Calculated properties

Bi₂Na₃Cl₉ (space group P321) by r²SCAN+rVV10 -> electron band mass 2.40 m₀
FeSi2 (space group Cmce), (001) surface, ending in Fe over 2 Si and, on the other side, ending in 2 Si over 2 Fe by DFT-r2SCAN -> mean surface energy γ 2.35 J/m2, average tensile surface stress (τ_11 + τ_22)/2 1.1 N/m
Rb8ZrMo6O24 (space group C2/m) by DFT-r2SCAN -> 4p-projected electron count per Rb site in the occupied bands 6.0, Rb 4p-band center vs. VBM (occupied states) -8.18 eV, 4d-projected electron count per Zr site in the occupied bands 1.7, Zr 4d-band center vs. VBM (occupied states) -3.09 eV, 4d-projected electron count per Mo site in the occupied bands 3.5, Mo 4d-band center vs. VBM (occupied states) -3.20 eV
TaMgSr₂O₆ (space group Fm3̄m) by DFT-r2SCAN -> magnitude of the O spin magnetic moment with spin-orbit coupling 0.17 Bohr magnetons, total spin magnetic moment with spin-orbit coupling 1.00 μB per formula unit
Nd₃NaGeS₇ (space group P6₃), (101̄0) slab, top layer half a plane of Na, then S by DFT-r2SCAN -> surface energy per unit area 0.66 J/m2
U2N2Po (space group I4/mmm) by DFT-HSE06 -> calculated E_gap 0.00 eV
Cr2O5 (space group Pmmn), at 600 K by r²SCAN+U+rVV10 -> frequency ω at which the normalized cumulative κ_L reaches 50% 80 cm⁻¹, frequency ω at which the normalized cumulative κ_L reaches 90% 558 cm⁻¹
Rb₄P₂₁I (space group Cmcm), (001) slab, top layer half a plane of Rb, then 2 P by r²SCAN+rVV10 -> electron work function 4.26 eV